DFT results

Q: What does r²SCAN give for hcp Pd (space group P63/mmc)?
A: The shortest Pd–Pd distance is 2.75 Å.

Task: estimate the r²SCAN result for orthorhombic SrAl2SiO3N2 (space group P2_12_12_1, No. 19).
Answer: phonon free energy F_ph(50 K) 89 meV per atom, phonon free energy F_ph(100 K) 88 meV per atom, phonon free energy F_ph(200 K) 81 meV per atom, phonon free energy F_ph(298 K) 68 meV per atom, phonon free energy F_ph(600 K) -4 meV per atom and phonon free energy F_ph(1000 K) -150 meV per atom

Task: estimate the rVV10 result for Ge2S3 (space group R-3).
Answer: lowest optical phonon frequency at Γ (imaginary shown as negative) 72.27 cm-1

Task: estimate the r2SCAN+rVV10 result for orthorhombic AsSe (space group P2_12_12_1, No. 19).
Answer: formation enthalpy 0.00 eV atom⁻¹
Experimentally, As4Se4 (monoclinic, P21/c) has a formation enthalpy of -154 kJ/mol, or -0.2 eV/atom (298.15 K).

Q: What does r²SCAN give for hexagonal LaPd6As4 (space group P-6m2, No. 187)?
A: The position of the reflectivity dip is 500 nm and the reflectivity at the dip is 39 %.

Q: What does TASK give for tetragonal Al5P2As2Sb (space group I-4m2, No. 119)?
A: The calculated smallest direct gap is 1.806 eV.

Q: What does r2SCAN+rVV10 give for CsSr2Br5 (space group Immm)?
A: The first-neighbor distance r(Sr–Br) is 2.98 Å and the first-neighbor distance r(Cs–Br) is 3.84 Å.

Task: estimate the r²SCAN result for rhombohedral Rh3In2Se2 (space group R-3m, No. 166).
Answer: bulk modulus 106 GPa

Q: What does HSE06+SOC give for orthorhombic SrZrSe3 (space group Pnma, No. 62)?
A: The intrinsic a-axis conductivity per unit relaxation time (σ_a/τ) at T = 600 K is 0.0046 ×10¹⁸ per Ω m s, the intrinsic a-axis conductivity per unit relaxation time (σ_a/τ) at T = 900 K is 0.076 ×10¹⁸ per Ω m s, the intrinsic b-axis conductivity per unit relaxation time (σ_b/τ) at T = 600 K is 0.0060 ×10¹⁸ per Ω m s, the intrinsic b-axis conductivity per unit relaxation time (σ_b/τ) at T = 900 K is 0.11 ×10¹⁸ per Ω m s, the intrinsic σ/τ along c at 600 K is 0.0013 ×10¹⁸ per Ω m s and the intrinsic σ/τ along c at 900 K is 0.020 ×10¹⁸ per Ω m s.

Q: What does r2SCAN+rVV10 give for trigonal Cs2NaAlBr6 (space group P-3m1, No. 164)?
A: The convex hull distance ΔE_hull is 26 meV per atom, the cohesive energy per atom is 3.26 eV atom⁻¹ and the density is 4.06 g/cm3.

Q: What does r²SCAN give for monoclinic LuY3O6 (space group C2, No. 5)?
A: The formation enthalpy is -3.87 eV atom⁻¹.

Task: estimate the r²SCAN result for Au5Ag (space group P4/mmm) (remark: doubtful).
Answer: density of states within about 0.2 eV of the Fermi energy 0.240 states/eV per atom

Q: What does HSE06+SOC give for mobile electrons in monoclinic ordered GeSe0.5S1.5 (space group Cm, No. 8)?
A: The Seebeck coefficient at 900 K and a carrier concentration of 1e+18 cm⁻³ is -577 uV/K, the Seebeck coefficient at 900 K and a carrier concentration of 1e+19 cm⁻³ is -380 uV/K, the Seebeck coefficient at 900 K and a carrier concentration of 1e+20 cm⁻³ is -197 uV/K and the Seebeck coefficient at 900 K and a carrier concentration of 1e+21 cm⁻³ is -94 uV/K.

Task: estimate the r2SCAN with HSE06 band edges result for N on O's site in LiTa3O8 (space group C2/c) (site 8f at 0.12 0.32 0.08).
Answer: (3+/2+) CTL above the VBM 1.42 eV and (3+/2+) CTL below the CBM 3.52 eV

Task: estimate the r2SCAN with HSE06 band edges result for a lithium-for-strontium substitution in monoclinic SrSi7N10 (space group Pc, No. 7) (remark: further charges may be stable).
Answer: (0/1-) CTL above the VBM 1.07 eV and (0/1-) CTL below the CBM 4.25 eV

Task: estimate the r²SCAN result for monoclinic AlGa3N3Sb (space group Cm, No. 8).
Answer: atomic volume 16.7 Å³ per atom

Task: estimate the r2SCAN+rVV10 result for monoclinic Ca6Te5Se (space group C2/m, No. 12).
Answer: elastic shear modulus 28.7 GPa, Young's modulus E 70.5 GPa, Poisson coefficient 0.23, density 4.29 g/cm3, bulk modulus (K) 43.2 GPa and universal anisotropy factor A_U 0.52

Q: What does r2SCAN+rVV10 give for orthorhombic CaSO4(010)/monoclinic HfZrO4(001) [ferroelectric hafnia (100)]?
A: The separation work is 0.821 J/m2, the shortest nearest-neighbour distance across the interface is 2.36 Å and the interfacial dipole is -0.522 eV.

Q: What does r2SCAN+rVV10 give for tetragonal Sr8P5Cl (space group I-4, No. 82)?
A: The convex hull distance ΔE_hull is 0.0 meV per atom, the cohesive energy per atom is 3.98 eV atom⁻¹ and the density is 3.76 g/cm3.

Q: What does r²SCAN give for hexagonal CrIr5 (space group P-62m, No. 189)?
A: The first-neighbor distance r(Cr–Ir) is 2.68 Å and the shortest Ir–Ir distance is 2.68 Å.

Task: estimate the r2SCAN+rVV10 result for CsNaRuBr6 (space group C2).
Answer: largest local spin moment inside an integration sphere 1.39 μB

Q: What does r²SCAN give for hexagonal Sc3PdGa5 (space group P-62m, No. 189)?
A: The spectral reflectance R(λ) at 450 nm is 54 %, the spectral reflectance R(λ) at 550 nm is 55 %, the spectral reflectance R(λ) at 633 nm is 56 % and the spectral reflectance R(λ) at 650 nm is 56 %.

Q: What does r2SCAN+rVV10 give for La2NiTe (space group R-3m)?
A: The imaginary part of the dielectric constant due to interband transitions at 0.5 eV is 48, the imaginary part of the dielectric constant due to interband transitions at 0.75 eV is 30, the imaginary part of the dielectric constant due to interband transitions at 1 eV is 12, the imaginary part of the dielectric constant due to interband transitions at 1.25 eV is 8.6, the imaginary part of the dielectric constant due to interband transitions at 1.5 eV is 9.2 and the imaginary part of the dielectric constant due to interband transitions at 2 eV is 8.6.

Q: What does r²SCAN give for orthorhombic ordered Zr3In0.5Ga1.5 (space group Cmcm, No. 63)?
A: The formation enthalpy is -0.53 eV atom⁻¹.